Calculated properties

We ran r2SCAN+rVV10 on CsFeAlH₆ (P3̄m1, No. 164) and found that its conventional cell volume is 304.6 Å³ and its number of atoms in the cell is 18.
When HgCdZn₆Se₈ (P4̄2m, No. 111) is calculated with DFT-HSE06, the cell volume is 393.2 Å³ and the number of atoms in the cell is 16.